Computed values

TiSnS4 in P2221 (2 + 2 superlattice) was studied in r2SCAN, where its mean distance from Ti to its 4 nearest neighbours equals 2.275 Å.